DFT results

Crystal, Space group, Functional, Result, expt.
NaNbO3, "Pna21, No. 33", HSE06, computed band gap 3.88 eV, NaNbO3 (Pbcm): band gap 3.4 eV (approximate typical value)
Ti3InO, Pm-3m, r2SCAN, states at the Fermi level 0.64 per eV per atom, -